{"compound": "Sn₆AuNi₅", "space_group": "R3̄", "method": "r2SCAN+rVV10", "cell volume V (hexagonal axes, 36 atoms) [Å³]": 636.0}
{"compound": "In₁₂CuLi₆", "space_group": "R3̄", "method": "r2SCAN+rVV10", "unit cell volume (hexagonal axes, 57 atoms) [Å³]": 1199, "volume per atom [Å³]": 21.03}
{"compound": "Al₅Pt₂Ti", "space_group": "P2/m", "method": "DFT-r2SCAN", "unit-cell volume [Å³]": 120.6, "number of atoms in the cell": 8, "volume per atom [Å³]": 15.07}
{"compound": "Zn₃TeS₂", "space_group": "I2₁2₁2₁", "method": "PET-OMat-S (machine-learned potential)", "conventional cell volume (24 atoms) [Å³]": 498.7, "volume per atom [Å³]": 20.78}
{"compound": "InGaAl2P4", "space_group": "Cm", "method": "DFT-r2SCAN", "cell volume [Å³]": 346.8, "number of formula units Z": 2, "volume per atom [Å³]": 21.68}
{"compound": "CdCa₂O₃", "space_group": "Immm", "method": "DFT-r2SCAN", "volume of the unit cell (12 atoms) [Å³]": 161.7}
{"compound": "Nb₉Se", "space_group": "C2/m", "method": "r2SCAN+rVV10", "unit cell volume (40 atoms) [Å³]": 713.2}
{"compound": "ZrYSb₂", "space_group": "R3̄m", "method": "TM", "cell volume (hexagonal axes, Z = 3) [Å³]": 316.1, "volume per atom [Å³]": 26.34}
{"compound": "LaAlO₃ (lanthanum aluminate)", "space_group": "P3m1", "method": "DFT-PBE", "volume of the unit cell [Å³]": 69.31, "number of atoms in the cell": 5}
{"compound": "PdCaTe", "space_group": "P6̄m2", "method": "rev-vdW-DF2", "unit cell volume [Å³]": 74.82, "number of atoms in the cell": 3}
{"compound": "SrAl2HfO6", "space_group": "I-42m", "method": "DFT (LDA)", "conventional cell volume (Z = 2) [Å³]": 195.3, "volume per atom [Å³]": 9.765}
{"compound": "AlCa₂C₄", "space_group": "I4/mmm", "method": "DFT (LDA)", "unit cell volume (Z = 2) [Å³]": 188.8}
{"compound": "IrNb", "space_group": "Pmma", "method": "DFT-r2SCAN", "conventional cell volume (Z = 2) [Å³]": 63.87}
{"compound": "Ga₃CuPd₄Ba₂", "space_group": "P4̄m2", "method": "DFT-r2SCAN", "unit cell volume (10 atoms) [Å³]": 208.7, "volume per atom [Å³]": 20.87}
{"compound": "InGeGaTe₃", "space_group": "Fmm2", "method": "DFT-HSE06", "conventional cell volume [Å³]": 670.8, "number of atoms in the cell": 24}
{"compound": "Cu₂PbO₄", "space_group": "I4₁/a", "method": "DFT-r2SCAN", "unit cell volume (28 atoms) [Å³]": 306.3, "volume per atom [Å³]": 10.94}